r2SCAN with HSE06 band edges run on arsenopyrite-type RuSbS, point defect V_Sb, in the growth limit that most favours this defect finished: defect formation energy at the valence band maximum (q = 0) = 3.10 eV, defect formation energy at the valence band maximum (q = -1) = 3.65 eV, defect formation energy at the valence band maximum (q = -2) = 4.73 eV
r2SCAN+rVV10 with HSE06 band edges run on 3R-MoS2, point defect Mo_i, in the growth limit that most favours this defect (remark: further charges may be stable) finished: defect formation energy at the valence band maximum (q = +2) = 1.77 eV, defect formation energy at the valence band maximum (q = +1) = 2.19 eV, defect formation energy at the valence band maximum (q = 0) = 3.26 eV, defect formation energy at the valence band maximum (q = -2) = 6.32 eV, defect formation energy at the valence band maximum (q = -3) = 8.15 eV
r2SCAN+rVV10 with HSE06 band edges run on BaAg2SnSeS3 [P1], S vacancy, site 1a at 0.56 0.65 0.48, in the growth that favours it most (remark: further charges may be stable) finished: defect formation energy at the valence band maximum (q = 0) = 1.00 eV
r2SCAN+rVV10 with HSE06 band edges run on InAs, point defect Sc_In, in the growth limit that most favours this defect finished: defect formation energy at the valence band maximum (q = 0) = 1.26 eV
r2SCAN+rVV10 with HSE06 band edges run on ordered InAs0.25P0.75 [Amm2], point defect V_As, in the growth limit that most favours this defect (remark: further charges may be stable) finished: defect formation energy at the valence band maximum (q = +1) = 1.08 eV, defect formation energy at the valence band maximum (q = 0) = 1.94 eV, defect formation energy at the valence band maximum (q = -1) = 2.62 eV, defect formation energy at the valence band maximum (q = -2) = 4.27 eV
r2SCAN+rVV10 with HSE06 band edges run on Mg2CdSe3 [Cc], point defect Cd_Se, 4a site at x = 0.37, y = 0.09, z = 0.12, growth conditions giving the lowest defect formation energy finished: defect formation energy at the valence band maximum (q = +4) = -0.32 eV, defect formation energy at the valence band maximum (q = +3) = -0.49 eV, defect formation energy at the valence band maximum (q = +2) = -0.48 eV, defect formation energy at the valence band maximum (q = +1) = 1.27 eV, defect formation energy at the valence band maximum (q = 0) = 3.08 eV, defect formation energy at the valence band maximum (q = -1) = 6.19 eV
r2SCAN+rVV10 with HSE06 band edges run on BaGa2As2 [P21/c], Se on As's site, site 4e at 0.29 0.11 0.97, in the growth that favours it most (remark: further charges may be stable) finished: defect formation energy at the valence band maximum (q = +1) = 0.46 eV, defect formation energy at the valence band maximum (q = -1) = 3.15 eV, defect formation energy at the valence band maximum (q = -2) = 4.95 eV, defect formation energy at the valence band maximum (q = -3) = 6.80 eV
r2SCAN with HSE06 band edges run on CaTe2O5 [P21/c], point defect Te_i, in the growth limit that most favours this defect finished: defect formation energy at the valence band maximum (q = -2) = 8.87 eV
r2SCAN with HSE06 band edges run on Ti2Ru3As2 [R3m], point defect Sn_As, 3a site at x = 0, y = 0, z = 0.25, growth conditions giving the lowest defect formation energy finished: defect formation energy at the valence band maximum (q = 0) = 0.86 eV, defect formation energy at the valence band maximum (q = -1) = 0.86 eV
r2SCAN+rVV10 with HSE06 band edges run on InGaS3 [Cmc21], point defect V_In, in the growth limit that most favours this defect (remark: further charges may be stable) finished: defect formation energy at the valence band maximum (q = +3) = 0.44 eV, defect formation energy at the valence band maximum (q = +2) = 0.67 eV, defect formation energy at the valence band maximum (q = +1) = 1.02 eV, defect formation energy at the valence band maximum (q = 0) = 2.59 eV, defect formation energy at the valence band maximum (q = -1) = 3.67 eV, defect formation energy at the valence band maximum (q = -2) = 5.25 eV
r2SCAN with HSE06 band edges run on Tb3CuSnS7 [P63], S vacancy, site 6c at 0.08 0.56 0.26, in the growth that favours it most (remark: further charges may be stable) finished: defect formation energy at the valence band maximum (q = +2) = -0.26 eV, defect formation energy at the valence band maximum (q = +1) = 0.79 eV, defect formation energy at the valence band maximum (q = 0) = 1.24 eV
r2SCAN with HSE06 band edges run on β-Ga2O3 [C2/m], Ir on Ga's site, site 4i at 0.34 0 0.19, in the growth that favours it most (remark: further charges may be stable) finished: defect formation energy at the valence band maximum (q = +2) = -2.73 eV